Cmcm BaPd(010) on F-43m TaRuSb(110) by r2SCAN+rVV10 (remark: this method failed a lab check: work of separation) → work of separation 1.69 J/m²
cubic La3GaN in Pm-3m, no. 221 by r2SCAN+rVV10 (remark: metallic, and in good metals electrons carry most of the heat) → bulk over shear modulus 1.58, longitudinal sound speed 4.54 km/s, transverse sound speed 2.66 km/s, mean sound speed 2.95 km/s, Debye temperature 297 K, minimum lattice thermal conductivity 0.63 W/(m K)
HfZrCu6 in Pmm2 by DFT-r2SCAN → interband ε2 (3 eV) 13, interband ε2 (5 eV) 11
orthorhombic Sr2NiB10 in Pbam, no. 55 by DFT-r2SCAN → plasma frequency 1.29 eV, rms Fermi velocity 3.23 ×10⁵ m/s, resistivity times mean free path 102 ×10⁻¹⁶ Ω m², lowest plasma frequency 0.94 eV, highest plasma frequency 1.59 eV, resistivity times mean free path along best axis 68.1 ×10⁻¹⁶ Ω m²
trigonal ZnC in P-3m1, no. 164 by r2SCAN+D3(BJ) → lattice constant a 2.473 Å, lattice constant c 9.653 Å
RbV(HPO3)2 in Cmc21 by DFT-HSE06 → sizes of the largest moments within atomic spheres (V) 1.57 μB
(C2H10N2)Br2 in C2/m by r2SCAN+rVV10 → elastic constant (C46) -1.0 GPa
c-BN(110)/BaF2(110) interface by r2SCAN+rVV10 → work of separation 0.751 J/m², shortest distance across 1.50 Å, interface dipole 3.18 eV